{"formula": "CaCSbF", "sg": "Pm, #6", "xc": "DFT (r2SCAN)", "unit cell volume (Z = 16) [Å³]": 1203}